DFT results

Within r²SCAN, cubic Ni6Nd3Si2 (Im-3m, no. 229) is found to have a unit cell volume of 703.1 Å³, a number of formula units Z of 4 and a volume per atom of 15.98 Å³.
Within r²SCAN, Zr2Al6H (P4/mmm) is found to have a unit cell volume of 138.8 Å³ and a number of atoms in the cell of 9.
cubic Ga12Mn (Im-3, no. 204) was studied in PBEsol, where its unit cell volume equals 414.4 Å³ and its number of atoms in the cell equals 26.
Within r²SCAN, monoclinic IrInO4 (P2/c, no. 13) is found to have a unit cell volume of 141.2 Å³, a number of formula units Z of 2 and a volume per atom of 11.77 Å³.
orthorhombic K2SnSi3O9·H2O (P2_12_12_1, no. 19) was studied in r²SCAN, where its unit cell volume (Z = 4) equals 950.4 Å³ and its volume per atom equals 13.20 Å³.
Within MACE-MPA-0 (machine-learned potential), polar orthorhombic HfO2 (Pca2_1, no. 29) is found to have a unit cell volume (Z = 4) of 134.9 Å³.
Within AM05, YbAgGe (P-62m) is found to have a unit cell volume (Z = 3) of 179.6 Å³.
Within r²SCAN, B2 PdAl (Pm-3m) is found to have a unit cell volume of 28.43 Å³ and a number of atoms in the cell of 2.
Within HSE06, tetragonal PdPtSi4 (P4/mmm, no. 123) is found to have a unit cell volume of 94.89 Å³ and a number of formula units Z of 1.
Within PET-MAD-S 1.6 (machine-learned potential), AlTi2N MAX phase is found to have a unit cell volume (8 atoms) of 105.2 Å³.
Within PBEsol, CsNiF3 (Pm-3m) (remark: not the ground state) is found to have a unit cell volume of 71.97 Å³ and a number of formula units Z of 1.
Within r²SCAN, cubic AlTaMn2 (Fm-3m, no. 225) is found to have a unit cell volume of 232.0 Å³, a number of atoms in the cell of 16 and a volume per atom of 14.50 Å³.
delta′-NbN (P63/mmc) was studied in r²SCAN+rVV10, where its unit cell volume equals 42.42 Å³ and its number of formula units Z equals 2.
Within r²SCAN+rVV10, RbLa4InSb2Te2 (R-3m) is found to have a unit cell volume (hexagonal axes, 30 atoms) of 1114 Å³.
Within r²SCAN+rVV10, tetragonal CuRbBr2 (I4/mcm, no. 140) is found to have a unit cell volume (16 atoms) of 508.0 Å³.
Within vdW-DF-cx, tetragonal NbTaP2 (P4/mmm, no. 123) is found to have a unit cell volume of 64.21 Å³, a number of atoms in the cell of 4 and a volume per atom of 16.05 Å³.